First-principles data

rhombohedral RaPH in R3m by r²SCAN+rVV10 → vibrational entropy (50 K) 18.3 J/(mol K), vibrational entropy (100 K) 41.4 J/(mol K), vibrational entropy (200 K) 74.1 J/(mol K), vibrational entropy (298 K) 96.6 J/(mol K), vibrational entropy (600 K) 140.4 J/(mol K), vibrational entropy (1000 K) 174.9 J/(mol K)